According to DFT-r2SCAN, Sc2Pd2BiSb [Pm, no. 6] has an electron effective mass for density of states calculations of 2.7 m_0, an effective density of states at the conduction band edge at 300 K of 1.1e+20 cm^-3, an energy separation to the next conduction band of 0.00 eV, a hole effective mass of 0.35 m_0, a hole density-of-states effective mass of 0.94 m_0 and a hole effective density of states (Nv) at 300 K of 2.3e+19 cm^-3.
At the DFT-r2SCAN level, ScAgZn11 [C2/m, no. 12] shows a 400–700 nm absorption cross section per volume of a sphere in water in the small-particle limit of 10 μm²/μm³ and a 700–1350 nm absorption cross section per volume of a sphere in water in the small-particle limit of 4.0 μm²/μm³.
At the r2SCAN+rVV10 level, Tl2Nb3Br9 [C2/m] (at 300 K) shows an a-axis lattice thermal conductivity of 0.46 W m⁻¹ K⁻¹, a lattice contribution to the b-axis thermal conductivity of 0.33 W m⁻¹ K⁻¹ and a lattice thermal conductivity along the c axis of 0.40 W m⁻¹ K⁻¹.
At the r2SCAN+rVV10 with HSE06 band edges level, interstitial platinum (Pt_i) in 1T-platinum(IV) sulfide (in the growth environment that most promotes this defect) shows a formation energy at the VBM for charge state 0 of 2.62 eV, a formation energy at the VBM for charge state -1 of 3.94 eV and a formation energy at the VBM for charge state -2 of 5.41 eV.
According to DFT-r2SCAN, LaNiOs [Imma, no. 74] has a number of 5d electrons per lanthanum atom in filled states of 2.4, an occupied La 5d band center relative to the Fermi level of -2.75 eV, a number of 4f electrons per lanthanum atom in filled states of 0.3, an occupied La 4f band center relative to the Fermi level of -1.81 eV, a number of 3d electrons per nickel atom in filled states of 8.8 and an occupied Ni 3d band center relative to the Fermi level of -1.76 eV.
At the r2SCAN+U level, nickel(II) oxide [Fm-3m, no. 225] shows a magnetization of 0.00 T and a lowest energy among non-FM spin configurations, referenced to FM of -109.6 meV per magnetic atom.
According to r2SCAN+rVV10, C4H4O2 [P-1, no. 2] has a stiffness coefficient c45 of 2.7 GPa, a stiffness coefficient c46 of 4.0 GPa and a stiffness coefficient c56 of 4.4 GPa.
At the DFT-r2SCAN level, Sc2Rh5InB2 [P4/mbm, no. 127] shows a CIELAB lightness L* of 76, a CIELAB a* (+ red, − green) of -1, a b* (CIELAB color) of 7 and a chroma C* of 7.